Calculated properties

| formula | symmetry | theory | volume [Å³/atom] |
|---|---|---|---|
| CdLu3N | Pm-3m, no. 221 | HISS | 21 |
| Sr7TeI12 | R-3, no. 148 | r²SCAN+rVV10 | 46 |